DFT results

Sc3Se3S in I4_132, no. 214 by r²SCAN => unscreened Drude plasma energy 2.74 eV, lowest volume plasmon energy E_p 1.19 eV, extent of the optically clear region above the plasmon energy 0.00 eV, solar absorptance α_s (opaque) 69 %, visible light transmission (VLT) through a 10 nm film 57 %, average interband ε₂ between 800 and 2500 nm 3.6
Au3CuCa2Ge4 in P-4m2, no. 115 by r²SCAN => colour parameter L* 73, redness (a*) 12, CIELAB b* 6, CIELAB chroma C* 13
MnNi4O5 in I4/m, no. 87 by r2SCAN+U => net magnetic moment μ 0.00 μB/atom
Tl2ZnSnTe4 in I-42m by r2SCAN+rVV10 => ab-plane hole mass 0.31 m_e, effective hole mass along the crystallographic c axis 2.4 m_e
CuYP2(100) in P4/nmm, no. 129, outermost layer CuYP2, subsurface CuYP2 by r²SCAN => surface energy σ 1.42 J m⁻²
AlTiSb in P4/nmm, no. 129 by r²SCAN => bulk resistivity × MFP, c direction 20.73 10⁻¹⁶ Ω m²
ReCa2C2(011) in Pnma, no. 62 by r²SCAN => E_vac − E_F 1.72 eV
Ba3Mg3In2Ga in P-62m, +3% biaxial strain in the (11-20) plane by r²SCAN (remark: doubtful) => strain energy E_s 7.522 meV per atom